Simulation summary

According to r2SCAN, Zr3In [Pm-3n] has an elastic constant (C11) of 193 GPa, an elastic constant (C12) of 54.9 GPa and an elastic constant (C44) of 45.5 GPa.
At the r2SCAN level, ScCoSn [Pnma, no. 62] shows an elastic constant (C44) of 52.0 GPa, an elastic constant (C55) of 63.6 GPa and an elastic constant (C66) of 53.5 GPa.
At the r2SCAN level, LaYO3 [Ibca, no. 73] shows an elastic constant (C44) of 61.0 GPa, an elastic constant (C55) of 62.2 GPa and an elastic constant (C66) of 57.0 GPa.
At the r2SCAN level, CrZrTi2S6 [R3, no. 146] shows an elastic constant (C15) of 3.0 GPa.